| compound | symmetry | functional | result |
|---|---|---|---|
| HfMoB2 | Amm2 | DFT (LDA) | unit cell volume 87.96 Å³; number of atoms in the cell 8 |
| La3Au3Bi4 | I-43d | r²SCAN+rVV10 | unit cell volume (Z = 4) 1103 Å³; volume per atom 27.58 Å³ |
| SnOS | P4/nmm | DFT-r2SCAN | unit cell volume (6 atoms) 97.25 Å³ |
| Cs4Fe3AuAl3H18 | P2/m | r²SCAN+rVV10 | unit cell volume 474.4 Å³; number of formula units Z 1; volume per atom 16.36 Å³ |
| Lu3Ni7B2 | P6_3/mmc | DFT-r2SCAN | unit cell volume (24 atoms) 301.7 Å³; volume per atom 12.57 Å³ |
| HfMoZrTi2N5 | Cm | PET-OMAD-S (machine-learned potential) | unit cell volume (Z = 2) 208.2 Å³; volume per atom 10.41 Å³ |
| Ba32Y15IrO48F16 | Cm | DFT-r2SCAN | unit cell volume 4137 Å³; number of formula units Z 2; volume per atom 18.47 Å³ |
| Nb2V3Al | R-3m | PET-MAD-S 1.6 (machine-learned potential) | unit cell volume (hexagonal axes) 279.5 Å³; number of atoms in the cell 18 |
| cooperite (PtS) | - | SevenNet-l3i5 (machine-learned potential) | unit cell volume (Z = 2) 76.50 Å³ |
| La3Cu4Sn4 | Immm | DFT-r2SCAN | unit cell volume (Z = 2) 504.0 Å³ |
| ZrSi4CGe4 | Cm | DFT-PBEsol | unit cell volume (20 atoms) 384.8 Å³ |
| OsO4 | C2/c | DFT-HSE06 | unit cell volume (Z = 4) 418.2 Å³ |
| V2B | I4/mcm | PET-OMAD-S (machine-learned potential) | unit cell volume 123.2 Å³; number of atoms in the cell 12; volume per atom 10.27 Å³ |
| KCaI3 | P4/mbm | DFT-r2SCAN | unit cell volume 439.3 Å³; number of atoms in the cell 10; volume per atom 43.93 Å³ |
| PtAg8 | I4/mmm | DFT-r2SCAN | unit cell volume 305.5 Å³; number of atoms in the cell 18 |
| Y3VO6 | R-3 | r²SCAN+U | unit cell volume (hexagonal axes) 816.0 Å³; number of atoms in the cell 60 |